First-principles data

| compound | space group | system | method | remark | defect formation energy [eV] |
|---|---|---|---|---|---|
| rhombohedral Ga5Al2P7 | R3m | neutral interstitial lithium atom, 42-atom cell, from the pure elements | r²SCAN | - | 0.83 |
| Ti8C5 | R-3m | neutral Ti vacancy, site 6c at 0 0 0.24, Ti-rich | r²SCAN | - | 4.46 |
| orthorhombic Hf5C4N | Immm | neutral nitrogen vacancy, N-rich | r²SCAN | - | 3.73 |
| trigonal Y3IrPd2Al3 | P31m | neutral yttrium-on-aluminum antisite, 27-atom cell, from the pure elements | rev-vdW-DF2 | doubtful: it includes the strain energy of another functional's geometry | 1.13 |
| monoclinic HfTi4NbN6 | Pm | neutral interstitial boron atom, 24-atom cell, from the pure elements | r²SCAN | - | 5.99 |
| monoclinic ordered AlP0.125As0.375Sb0.5 | Pm | neutral antimony vacancy (site 4 of 4), 32-atom cell, from the pure elements | HSE06 | doubtful: it includes the strain energy of another functional's geometry | 3.41 |
| Ti2Ir6B | P4/mmm | neutral Ir vacancy (13-fold site), 36-atom cell, from the pure elements | r²SCAN | doubtful | 1.27 |
| HfPt6Ga | P4/mmm | neutral N interstitial, 32-atom cell, from the pure elements | HSE06 | doubtful: it includes the strain energy of another functional's geometry | 3.09 |
| monoclinic Ag3PtF7 | Cm | neutral interstitial lithium atom, 33-atom cell, from the pure elements | TM | doubtful: it includes the strain energy of another functional's geometry | -2.39 |
| cubic Y2MgSe4 | Fd-3m | neutral yttrium vacancy, Y-rich | r²SCAN+rVV10 | - | 9.02 |
| orthorhombic In6GaN7 | Imm2 | neutral indium interstitial, 28-atom cell, from the pure elements | PBEsol | - | 5.45 |
| BaPt2Ga2 | P21/c | neutral Pt vacancy, site 4e at 0.37 0.6 0.89, Pt-rich | r²SCAN | - | 2.14 |
| Sr4Ti4O11 | Pmm2 | neutral O vacancy (site 5 of 5), 38-atom cell, from the pure elements | optB88-vdW | doubtful: it includes the strain energy of another functional's geometry | 6.37 |
| rhombohedral ordered ZnS0.125Se0.875 | R3m | neutral selenium vacancy (site 5 of 7), 48-atom cell, from the pure elements | r²SCAN | - | 3.87 |
| tetragonal MgPd2Ag | P4/mmm | neutral silver vacancy, 32-atom cell, from the pure elements | PBEsol | - | 1.67 |
| cubic ordered W0.25Mo0.75 | Pm-3n | neutral tungsten-on-molybdenum antisite, 32-atom cell, W-rich | HSE06 | doubtful: it includes the strain energy of another functional's geometry | 0.15 |
| Pd2SnTe3Se3 | Cm | neutral Pd-on-Se antisite (next to 3 Pd), 27-atom cell, from the pure elements | MACE-MPA-0 (machine-learned potential) | - | 0.09 |
| monoclinic Er3CoI3 | P2_1/m | neutral iodine vacancy, I-rich | r²SCAN+rVV10 | - | 3.21 |
| tetragonal ordered YPt2Ge1.5Si0.5 | P-4m2 | neutral germanium interstitial, 30-atom cell, from the pure elements | r²SCAN | - | 2.49 |
| trigonal ordered In0.5Ga0.5S0.375Se0.625 | P3m1 | neutral selenium vacancy (site 1 of 5), 48-atom cell, from the pure elements | rVV10 | - | 1.61 |
| monoclinic CsAuSe2S | C2/c | neutral selenium vacancy, 30-atom cell, from the pure elements | PBEsol | - | 0.23 |
| Sc6SiAs2Se3 | C2/m | neutral Se vacancy (site 1 of 2), 36-atom cell, from the pure elements | BEEF-vdW | doubtful: it includes the strain energy of another functional's geometry | 3.92 |
| tetragonal MnRh4CuGa2 | P4/mmm | neutral gallium-on-manganese antisite, 32-atom cell, from the pure elements | PET-OMat-S (machine-learned potential) | not the ground state | -0.85 |
| triclinic Pd7Cu4In | P-1 | neutral palladium vacancy (site 3 of 4), 24-atom cell, from the pure elements | HSE06 | doubtful: it includes the strain energy of another functional's geometry | 1.25 |
| rhombohedral La3YO6 | R-3 | neutral lanthanum vacancy, La-rich | r²SCAN | - | 12.74 |
| orthorhombic ordered Cd0.4Hg0.6S0.6Se0.4 | Imm2 | neutral interstitial lithium atom, 30-atom cell, from the pure elements | PET-OMAD-S (machine-learned potential) | - | -1.25 |
| tetragonal Cs2TaOCl5 | I4mm | neutral interstitial argon atom, 36-atom cell, from the pure elements | PBEsol | - | 0.73 |
| monoclinic LiPr2(CN2)2F3 | C2/c | neutral carbon vacancy, C-rich | r²SCAN | - | 3.15 |
| V3B4 | Immm | neutral B vacancy, site 4i at 0 0 0.43, B-rich | r²SCAN | - | 1.83 |
| cubic Lu3TiO6 | Ia-3 | neutral titanium vacancy, Ti-rich | r²SCAN+U | - | 3.51 |
| orthorhombic ordered In0.2Al0.8P0.2As0.8 | Imm2 | neutral interstitial hydrogen atom, 50-atom cell, from the pure elements | BEEF-vdW | doubtful: it includes the strain energy of another functional's geometry | 2.10 |
| tetragonal ordered Hg0.25Cd0.75Te | P-4m2 | neutral cadmium vacancy, site 2f at 0.5 0.5 0.25, Cd-rich | r²SCAN+rVV10 | - | 2.40 |